r2SCAN+rVV10 predicts that Ti$_{3}$FeRu$_{5}$Si$_{3}$ (Imm2) has a volume of the unit cell (Z = 2) of 308.7 Å³.
r²SCAN predicts that CaB2O4 (Pbcn) has a unit cell volume (Z = 4) of 307.4 Å³.
PET-OMAD-S (machine-learned potential) predicts that Y$_{4}$Lu$_{2}$WO$_{12}$ (P$\bar{1}$) has a volume of the unit cell (19 atoms) of 250.0 Å³.
optB88-vdW predicts that TiMoSi$_{2}$ (Pmc2$_{1}$) has a unit cell volume of 117.1 Å³ and a number of formula units Z of 2.